Computed values

Ti3O5 (C2/m) by r²SCAN+U → ρ_calc 4.13 g/cm^3, energy relative to the most stable decomposition products 32 meV per atom; vs observed: density = 4.21 g/cm³ (298 K)